Task: estimate the r2SCAN meta-GGA result for the (100) surface of Be2PN3 (Cmc21).
Answer: surface energy σ 1.66 J/m^2